Computed values

formula, space group, theory, result
Al2Se3, I41md, r2SCAN, volume of the conventional unit cell 557.1 Å³; number of atoms in the cell 20
Hf3Ni2Cu, "P4/mmm, #123", HSE06, conventional cell volume 97.77 Å³; number of atoms in the cell 6